Simulation summary

C6H9N2O5P (Cc) by HSE06 → calculated Eg 4.5 eV
CoPd2Re (I4/mmm) by r²SCAN → calculated Eg 0.0 eV
Mg3K2Cs2F10 (I4/mmm) by HSE06 → calculated Eg 8.6 eV
Sn3RuY (I4mm) by HSE06 → calculated Eg 0.0 eV